DFT results

NaLa2(CO3)3F [P-6m2], at 300 K; r²SCAN; 50% quantile of the κL-weighted phonon frequency distribution for a 100 nm grain size: 69 1/cm; 90% quantile of the κL-weighted phonon frequency distribution for a 100 nm grain size: 197 1/cm
MgCd₂Se₃ [Imm2, no. 44], at 300 K; r²SCAN+rVV10; 50% quantile of the κL-weighted phonon frequency distribution for a 100 nm grain size: 38 1/cm; 90% quantile of the κL-weighted phonon frequency distribution for a 100 nm grain size: 95 1/cm
Ba₃Sn₂ [P4₃2₁2, no. 96], at 300 K; r²SCAN; 50% quantile of the κL-weighted phonon frequency distribution for a 100 nm grain size: 29 1/cm; 90% quantile of the κL-weighted phonon frequency distribution for a 100 nm grain size: 68 1/cm
Tl₃PO₄ [P6₃, no. 173], at 300 K; r²SCAN; 50% quantile of the κL-weighted phonon frequency distribution for a 100 nm grain size: 21 1/cm; 90% quantile of the κL-weighted phonon frequency distribution for a 100 nm grain size: 132 1/cm
K₂PdH₄ [I4/mmm, no. 139], at 300 K; r²SCAN; 50% quantile of the κL-weighted phonon frequency distribution for a 100 nm grain size: 58 1/cm; 90% quantile of the κL-weighted phonon frequency distribution for a 100 nm grain size: 110 1/cm
RuGa2 [Fddd], at 300 K; r²SCAN; 50% quantile of the κL-weighted phonon frequency distribution for a 100 nm grain size: 114 1/cm; 90% quantile of the κL-weighted phonon frequency distribution for a 100 nm grain size: 204 1/cm
GaRhS3 [Pnma], at 300 K; r²SCAN; 50% quantile of the κL-weighted phonon frequency distribution for a 100 nm grain size: 84 1/cm; 90% quantile of the κL-weighted phonon frequency distribution for a 100 nm grain size: 151 1/cm
ZnO [P3m1, no. 156], at 300 K; r²SCAN; 50% quantile of the κL-weighted phonon frequency distribution for a 100 nm grain size: 104 1/cm; 90% quantile of the κL-weighted phonon frequency distribution for a 100 nm grain size: 204 1/cm
Mg4B6O12Se [I-43m], at 300 K; r²SCAN; 50% quantile of the κL-weighted phonon frequency distribution for a 100 nm grain size: 146 1/cm; 90% quantile of the κL-weighted phonon frequency distribution for a 100 nm grain size: 509 1/cm
CaAl₂S₄ [Pnma, no. 62], at 300 K; r²SCAN; 50% quantile of the κL-weighted phonon frequency distribution for a 100 nm grain size: 69 1/cm; 90% quantile of the κL-weighted phonon frequency distribution for a 100 nm grain size: 203 1/cm
Na₂ZnS₂ [Ibam, no. 72], at 300 K; r²SCAN; 50% quantile of the κL-weighted phonon frequency distribution for a 100 nm grain size: 53 1/cm; 90% quantile of the κL-weighted phonon frequency distribution for a 100 nm grain size: 185 1/cm
MgNiP₂O₇ [P1̄, no. 2], at 300 K; r²SCAN+U; 50% quantile of the κL-weighted phonon frequency distribution for a 100 nm grain size: 93 1/cm; 90% quantile of the κL-weighted phonon frequency distribution for a 100 nm grain size: 247 1/cm
BaMo2O2(P2O7)2 [P21/c], at 300 K; r²SCAN+U; 50% quantile of the κL-weighted phonon frequency distribution for a 100 nm grain size: 87 1/cm
Er2(SeO3)3 [P-1], at 300 K; r²SCAN; 50% quantile of the κL-weighted phonon frequency distribution for a 100 nm grain size: 42 1/cm; 90% quantile of the κL-weighted phonon frequency distribution for a 100 nm grain size: 140 1/cm
Ba₂ScGaO₅ [Imma, no. 74], at 600 K; r²SCAN; 50% quantile of the κL-weighted phonon frequency distribution for a 100 nm grain size: 68 1/cm; 90% quantile of the κL-weighted phonon frequency distribution for a 100 nm grain size: 395 1/cm
NiPtS₄ [P2/m, no. 10], at 300 K; r²SCAN+rVV10; 50% quantile of the κL-weighted phonon frequency distribution for a 100 nm grain size: 98 1/cm; 90% quantile of the κL-weighted phonon frequency distribution for a 100 nm grain size: 186 1/cm
CuScZrS₄ [Imma, no. 74], at 300 K; r²SCAN; 50% quantile of the κL-weighted phonon frequency distribution for a 100 nm grain size: 58 1/cm; 90% quantile of the κL-weighted phonon frequency distribution for a 100 nm grain size: 158 1/cm
Ca₆MnN₅ [P6₃/mcm, no. 193], at 600 K; r²SCAN; 50% quantile of the κL-weighted phonon frequency distribution for a 100 nm grain size: 88 1/cm; 90% quantile of the κL-weighted phonon frequency distribution for a 100 nm grain size: 246 1/cm
Li₃BP₂O₈ [P1̄, no. 2], at 300 K; r²SCAN; 50% quantile of the κL-weighted phonon frequency distribution for a 100 nm grain size: 80 1/cm; 90% quantile of the κL-weighted phonon frequency distribution for a 100 nm grain size: 335 1/cm
LuCuO2 [R-3m], at 600 K; r²SCAN; 50% quantile of the κL-weighted phonon frequency distribution for a 100 nm grain size: 62 1/cm; 90% quantile of the κL-weighted phonon frequency distribution for a 100 nm grain size: 169 1/cm
SrCd2As2 [P-3m1], at 300 K; r²SCAN+rVV10; 50% quantile of the κL-weighted phonon frequency distribution for a 100 nm grain size: 49 1/cm; 90% quantile of the κL-weighted phonon frequency distribution for a 100 nm grain size: 109 1/cm
Cu₂Mg₇O₉ [P1̄, no. 2], at 600 K; r²SCAN; 50% quantile of the κL-weighted phonon frequency distribution for a 100 nm grain size: 122 1/cm; 90% quantile of the κL-weighted phonon frequency distribution for a 100 nm grain size: 398 1/cm
La₂TeF₄ [R3̄m, no. 166], at 600 K; r²SCAN; 50% quantile of the κL-weighted phonon frequency distribution for a 100 nm grain size: 64 1/cm; 90% quantile of the κL-weighted phonon frequency distribution for a 100 nm grain size: 163 1/cm
Ba₂SiSe₄ [P2₁/m, no. 11], at 600 K; r²SCAN+rVV10; 50% quantile of the κL-weighted phonon frequency distribution for a 100 nm grain size: 32 1/cm; 90% quantile of the κL-weighted phonon frequency distribution for a 100 nm grain size: 116 1/cm